DFT results

Compound, Space group, Case, Functional, Remark, Result, experiment
beta-Ag8SnSe6, -, geometry optimized with r2SCAN, "r²SCAN with independent particles and HSE06's gap, where absorption reaches 1 per μm", it relaxed far from the starting structure, computed optical gap 0.96 eV, "optical gap 0.83 eV (β', 295 K, absorption edge)"
Tl3Bi2TiTe6, C2/m, -, r²SCAN+rVV10, -, Curie Weiss temperature 30 K, -
Mn3Pt5, P2/m, +0.5% biaxial strain in the (001) plane, DFT (PBEsol), -, "density of states within about 0.4 eV of the Fermi level 0.684 states/eV per atom; largest spin moment on one atom 3.629 μB; energy relative to the unstrained cell 0.787 meV/atom; mean in-plane stress, positive in tension 1.825 GPa", -
Be2GeSiP4, I-4, (101) face, r²SCAN+rVV10, -, surface energy 1.38 J/m2, -